Computed values

MgVO2 in R-3m, rhombohedral, temperature: 300 by Boltzmann equation in r²SCAN+U (remark: without scattering by spins) → average lattice thermal conductivity at 300 K (r2SCAN+U) 30.8 W/(m K), minimum over directions of the lattice thermal conductivity κ_l at 300 K from Boltzmann transport using r2SCAN with a Hubbard U correction 29.95 W/(m K), ratio of maximum to minimum directional lattice thermal conductivity at 300 K from the Boltzmann transport equation with r2SCAN+U 1.09